Simulation summary

Crystal	Symmetry	Method	Result
CrIr2	No. 12	BEEF-vdW	cell volume 163.7 Å³; number of formula units Z 4; volume per atom 13.65 Å³
layered Li2MnO3	No. 12	DFT (LDA)	volume of the unit cell 186.8 Å³; number of atoms in the cell 24
WB2	R-3m	DFT-r2SCAN	volume of the conventional unit cell (hexagonal axes) 85.85 Å³; number of atoms in the cell 9; volume per atom 9.539 Å³
TiPt2Cu	No. 139	TM	cell volume 112.5 Å³; number of formula units Z 2; volume per atom 14.06 Å³